Computed values

Formula	Symmetry	Functional	Result
Heusler Pd2HfSn	Fm-3m	DFT (r2SCAN)	Im ε_inter at ħω = 0.5 eV 14; Im ε_inter at ħω = 0.75 eV 12; Im ε_inter at ħω = 1 eV 11; Im ε_inter at ħω = 1.25 eV 19; Im ε_inter at ħω = 1.5 eV 23; Im ε_inter at ħω = 2 eV 20
TiTaRh	Cmcm	DFT (r2SCAN)	Im ε_inter at ħω = 0.5 eV 82; Im ε_inter at ħω = 0.75 eV 62; Im ε_inter at ħω = 1 eV 46; Im ε_inter at ħω = 1.25 eV 40; Im ε_inter at ħω = 1.5 eV 34; Im ε_inter at ħω = 2 eV 27
CaMo6Te6	P-6	r2SCAN+rVV10	Im ε_inter at ħω = 0.5 eV 0.13; Im ε_inter at ħω = 0.75 eV 0.22; Im ε_inter at ħω = 1 eV 2.8; Im ε_inter at ħω = 1.25 eV 7.3; Im ε_inter at ħω = 1.5 eV 8.7; Im ε_inter at ħω = 2 eV 13
La2PtCu	Pmc2_1	DFT (r2SCAN)	Im ε_inter at ħω = 0.5 eV 58; Im ε_inter at ħω = 0.75 eV 50; Im ε_inter at ħω = 1 eV 45; Im ε_inter at ħω = 1.25 eV 34; Im ε_inter at ħω = 1.5 eV 22; Im ε_inter at ħω = 2 eV 14
LaMg3Ir	P2_1/m	DFT (r2SCAN)	Im ε_inter at ħω = 3 eV 10; Im ε_inter at ħω = 5 eV 5.3
Ag2Zn3	C2/m	DFT (r2SCAN)	Im ε_inter at ħω = 0.5 eV 64; Im ε_inter at ħω = 0.75 eV 28; Im ε_inter at ħω = 1 eV 22; Im ε_inter at ħω = 1.25 eV 19; Im ε_inter at ħω = 1.5 eV 15; Im ε_inter at ħω = 2 eV 16
Li3Au4Al	I4/mmm	DFT (r2SCAN)	Im ε_inter at ħω = 0.5 eV 39; Im ε_inter at ħω = 0.75 eV 33; Im ε_inter at ħω = 1 eV 29; Im ε_inter at ħω = 1.25 eV 24; Im ε_inter at ħω = 1.5 eV 23; Im ε_inter at ħω = 2 eV 15
SrCa2MgAu4	R-3m	DFT (r2SCAN)	Im ε_inter at ħω = 3 eV 6.9; Im ε_inter at ħω = 5 eV 4.1
Ti2Ru3Al	P4/mmm	DFT (r2SCAN)	Im ε_inter at ħω = 0.5 eV 21; Im ε_inter at ħω = 0.75 eV 9.2; Im ε_inter at ħω = 1 eV 8.4; Im ε_inter at ħω = 1.25 eV 5.4; Im ε_inter at ħω = 1.5 eV 13; Im ε_inter at ħω = 2 eV 23
HfZn2Al	P4/mmm	DFT (r2SCAN)	Im ε_inter at ħω = 0.5 eV 19; Im ε_inter at ħω = 0.75 eV 21; Im ε_inter at ħω = 1 eV 19; Im ε_inter at ħω = 1.25 eV 20; Im ε_inter at ħω = 1.5 eV 17; Im ε_inter at ħω = 2 eV 18
Nb6SnSb	Pm-3	DFT (r2SCAN)	Im ε_inter at ħω = 0.5 eV 78; Im ε_inter at ħω = 0.75 eV 51; Im ε_inter at ħω = 1 eV 39; Im ε_inter at ħω = 1.25 eV 40; Im ε_inter at ħω = 1.5 eV 38; Im ε_inter at ħω = 2 eV 26
ZrAgAuZn	F-43m	DFT (r2SCAN)	Im ε_inter at ħω = 0.5 eV 8.5; Im ε_inter at ħω = 0.75 eV 37; Im ε_inter at ħω = 1 eV 35; Im ε_inter at ħω = 1.25 eV 28; Im ε_inter at ħω = 1.5 eV 23; Im ε_inter at ħω = 2 eV 12
SrCaAu2Zn2	P-3m1	DFT (r2SCAN)	Im ε_inter at ħω = 0.5 eV 56; Im ε_inter at ħω = 0.75 eV 29; Im ε_inter at ħω = 1 eV 13; Im ε_inter at ħω = 1.25 eV 11; Im ε_inter at ħω = 1.5 eV 16; Im ε_inter at ħω = 2 eV 12
Sr2Pt3CuGa4	P-4m2	DFT (r2SCAN)	Im ε_inter at ħω = 0.5 eV 81; Im ε_inter at ħω = 0.75 eV 61; Im ε_inter at ħω = 1 eV 37; Im ε_inter at ħω = 1.25 eV 28; Im ε_inter at ħω = 1.5 eV 20; Im ε_inter at ħω = 2 eV 13
Y2Mg3In4	Cmce	DFT (r2SCAN)	Im ε_inter at ħω = 3 eV 14; Im ε_inter at ħω = 5 eV 5.4
FeOs2Be3	P6_3/mmc	DFT (r2SCAN)	Im ε_inter at ħω = 3 eV 16; Im ε_inter at ħω = 5 eV 11
HfTiSbAs	P-3m1	DFT (r2SCAN)	Im ε_inter at ħω = 3 eV 15; Im ε_inter at ħω = 5 eV 9.8
CaGa2Al2	P4/nmm	DFT (r2SCAN)	Im ε_inter at ħω = 0.5 eV 39; Im ε_inter at ħω = 0.75 eV 20; Im ε_inter at ħω = 1 eV 20; Im ε_inter at ħω = 1.25 eV 17; Im ε_inter at ħω = 1.5 eV 17; Im ε_inter at ħω = 2 eV 32
ordered Zr0.5Ti1.5Ru	P4/mmm	DFT (r2SCAN)	Im ε_inter at ħω = 0.5 eV 58; Im ε_inter at ħω = 0.75 eV 46; Im ε_inter at ħω = 1 eV 33; Im ε_inter at ħω = 1.25 eV 36; Im ε_inter at ħω = 1.5 eV 36; Im ε_inter at ħω = 2 eV 31
Ba2Ni3Ga5	Ibam	DFT (r2SCAN)	Im ε_inter at ħω = 0.5 eV 79; Im ε_inter at ħω = 0.75 eV 50; Im ε_inter at ħω = 1 eV 32; Im ε_inter at ħω = 1.25 eV 27; Im ε_inter at ħω = 1.5 eV 20; Im ε_inter at ħω = 2 eV 13
Zr2Ru5ZnB2	P4/mbm	DFT (r2SCAN)	Im ε_inter at ħω = 3 eV 21; Im ε_inter at ħω = 5 eV 12
Cu4GaGe	Cmcm	DFT (r2SCAN)	Im ε_inter at ħω = 0.5 eV 111; Im ε_inter at ħω = 0.75 eV 61; Im ε_inter at ħω = 1 eV 35; Im ε_inter at ħω = 1.25 eV 25; Im ε_inter at ħω = 1.5 eV 23; Im ε_inter at ħω = 2 eV 15
Ti2NbC	R-3m	DFT (r2SCAN)	Im ε_inter at ħω = 3 eV 20; Im ε_inter at ħω = 5 eV 10
La5ScSe6	C2/m	r2SCAN+rVV10	Im ε_inter at ħω = 3 eV 1.8; Im ε_inter at ħω = 5 eV 7.0